{"compound": "calcite-type ZnCO3", "method": "DFT (PBE)", "volume of the conventional unit cell (hexagonal axes) [Å³]": 294.1, "number of formula units Z": 6, "volume per atom [Å³]": 9.802}